At the r2SCAN+rVV10 level, Mn3TlS6 (space group P-3m1, #164) shows an enthalpy of formation of -0.75 eV per atom.

According to r2SCAN+rVV10, Tl7SbSe6 (space group R3) has an enthalpy of formation of -0.35 eV per atom.

According to r²SCAN, Mo4Ti3C7 (space group R-3m, #166) has an enthalpy of formation of -0.54 eV per atom.

At the r2SCAN+rVV10 level, SnWO5 (space group P-1) shows an enthalpy of formation of -2.15 eV per atom.

At the r²SCAN level, Ti4CN (space group Cmmm, #65) shows an enthalpy of formation of -1.14 eV per atom.

According to optB86b-vdW, Zn2CaP2 (space group P-3m1, #164) has an enthalpy of formation of -0.75 eV per atom.

At the PET-OMat-S (machine-learned potential) level, LiLuS2 (space group R-3m) shows an enthalpy of formation of -1.87 eV per atom.

At the r²SCAN level, TlKSeO3 (space group P-3m1, #164) shows an enthalpy of formation of -1.25 eV per atom.